Compound; Space group; Functional; Result
HfNb2RuN4; P3m1; r²SCAN; "unit cell volume (Z = 1) 88.11 Å³; volume per atom 11.01 Å³"
MgFeGe; P4/nmm; GGA-PBE; unit cell volume (6 atoms) 95.82 Å³